We ran r2SCAN+rVV10 shifted to the HSE06 gap on C12H22B12Cl12N4 [P-1] and found that its index of refraction at 589 nm for light polarized 5° from the c-axis is 1.70, its n(589 nm) at 34° from the b axis is 1.77 and its refractive index at 589 nm in a direction 18° from the a axis is 1.78.
When intermetallic SrPdPtSn [R3m] is calculated with DFT (r2SCAN), the density of states at the Fermi energy including spin-orbit interaction is 0.46 per eV per atom.
We ran DFT (r2SCAN) on the chromium niobium sulfide CrNb3S6 [P6_322] and found that its K_0 is 90 GPa.
We ran r2SCAN+rVV10 on K3Pu3TeS8 [R-3m] and found that its K 3p orbital occupancy per atom is 6.0, its barycentre of the filled part of the K 3p band referenced to the valence band edge E_v is -14.18 eV, its Pu 6d orbital occupancy per atom is 2.0, its Pu 5f orbital occupancy per atom is 5.3, its barycentre of the filled part of the Pu 5f band referenced to the valence band edge E_v is -0.75 eV and its Te 5s orbital occupancy per atom is 1.9.
When MgCd2S3 [P-3m1] (+4.5% biaxial strain in the (0001) plane) is calculated with r2SCAN+D3(BJ), the lowest zone-center optical phonon frequency (negative if imaginary) is 75.35 cm⁻¹, the mean high-frequency relative permittivity is 6.752 and the mean long-wavelength refractive index is 2.598.
When intermetallic Ta3CoRu2 [Cmmm] is calculated with DFT (r2SCAN), the tantalum 5d density of states at the Fermi energy per eV per tantalum atom is 0.77, the cobalt 3d density of states at the Fermi energy per eV per cobalt atom is 0.30 and the ruthenium 4d density of states at the Fermi energy per eV per ruthenium atom is 0.71.
We ran r2SCAN with HSE06 band edges on a N interstitial in barium zirconium nitride BaZrN2 [P4/nmm] (in the growth limit that most favours this defect) (remark: further charges may be stable) and found that its formation energy in the -3 charge state with the Fermi level at the valence band maximum is 8.74 eV.
When ZnTiSiO5 [Cc] is calculated with DFT (r2SCAN) (remark: signs depend on the cell's orientation), the piezoelectric stress constant (e31) is -0.77 C/m2, the piezoelectric stress constant (e32) is -0.71 C/m2, the piezoelectric stress constant (e33) is -1.75 C/m2 and the piezoelectric stress constant (e35) is 0.83 C/m2.
We ran r2SCAN+rVV10 on SrBr2 [P4/n] and found that its rms displacement of Sr along c at 298 K is 0.128 Å, its Sr RMS displacement ⊥ c at 298 K is 0.128 Å, its rms displacement of Br along c at 298 K is 0.139 Å and its Br RMS displacement ⊥ c at 298 K is 0.133 Å.
When the zirconium gallium boride Zr2GaB [R-3m] is calculated with PBEsol+SOC, the E_form is -0.51 eV/atom.
When the orthorhombic LaInO3 (110)/monoclinic AlGa3N4 (010) [wurtzite (11-20)] heterointerface is calculated with r2SCAN+rVV10 with HSE06 band edges, the valence band offset of LaInO3 with respect to AlGa3N4 is -0.67 eV and the conduction band offset of LaInO3 with respect to AlGa3N4 is -0.05 eV.
When the potassium chromium sulfide K2CrS3 [C2/c] is calculated with r2SCAN+rVV10, the electron effective mass m_e* at 2° from the (001) normal is 1.5 m_0, the electron effective mass along the b axis is 1.9 m_0 and the electron effective mass along a direction 2° from [100] is 5.7 m_0.
When the copper titanium nitride CuTi6N4 [Cmcm] is calculated with DFT (r2SCAN), the energy width ΔE of the hyperbolic window is 0.00 eV and the interband ε_2 averaged over 800–2500 nm is 40.
When clinohedrite (CaZnSiO4·H2O) is calculated with DFT (r2SCAN), the average Bader volume of Ca is 11.8 Å^3, the average Bader volume of Zn is 11.1 Å^3, the average Bader volume of H is 1.5 Å^3, the average Bader volume of Si is 2.8 Å^3 and the average Bader volume of O is 15.6 Å^3.
When Ho2Zn17 [R-3m] is calculated with DFT (r2SCAN), the first-neighbor distance r(Zn–Zn) is 2.51 Å and the minimum Ho–Zn interatomic distance is 3.05 Å.
When BaSr4Ca15 [P4/mmm] is calculated with DFT (r2SCAN), the average Bader volume of Ba is 42.7 Å^3, the average Bader volume of Sr is 33.0 Å^3 and the average Bader volume of Ca is 50.8 Å^3.
When GdYS2F2 [P4mm] is calculated with DFT (r2SCAN), the principal EFG component V_zz at the F site is 1.53 ×10²¹ V/m² and the fluorine electric field gradient (EFG) asymmetry parameter is 0.57.
When MgPo [P6_3/mmc] is calculated with r2SCAN+rVV10, the cell volume per atom is 28.4 A^3/atom.
We ran r2SCAN+U on the indium chromium fluoride In3CrF6 [Fm-3m] and found that its average Bader volume of In is 26.9 Å^3, its average Bader volume of Cr is 7.4 Å^3 and its average Bader volume of F is 14.6 Å^3.
We ran DFT (r2SCAN) on BaBiO2I [Cmcm] (temperature: 300 K) and found that its median free path ℓ of the phonons that carry heat is 19 nm, its median velocity of the phonons responsible for heat conduction is 1.6 km/s and its median heat-carrier lifetime is 13 ps.
We ran DFT (r2SCAN) on intermetallic YPd2Sn [P6_3/mmc] and found that its yttrium 4d density of states at the Fermi energy per eV per yttrium atom is 0.56, its palladium 4d density of states at the Fermi energy per eV per palladium atom is 0.17, its tin 5s density of states at the Fermi energy per eV per tin atom is 0.025 and its tin 5p density of states at the Fermi energy per eV per tin atom is 0.59.
When the tungsten telluride W3Te4 [R-3] is calculated with the learned potential PET-MAD, at its own relaxed structure and not DFT's, the volume V after geometry optimisation with a machine-learned force field is 26.34 A^3/atom, the MLIP formation energy (MLIP-relaxed structures) is -0.100 eV/atom and the ΔE_MLIP vs. competing phases (all phases MLIP-relaxed) is 9 meV atom⁻¹.
When intermetallic Ca2Pd6Sn [P-3m1] is calculated with DFT (r2SCAN), the Pd 4d orbital occupancy per atom is 9.5, the occupied Pd 4d band center relative to the Fermi level is -2.62 eV, the Sn 5s orbital occupancy per atom is 1.4, the occupied Sn 5s band center relative to the Fermi level is -8.09 eV, the Sn 5p orbital occupancy per atom is 2.7 and the occupied Sn 5p band center relative to the Fermi level is -3.71 eV.
We ran hybrid DFT (HSE06) on the titanium tantalum vanadium carbide TiTa2V3C3 [P3m1] and found that its cell volume per atom is 12.0 A^3/atom.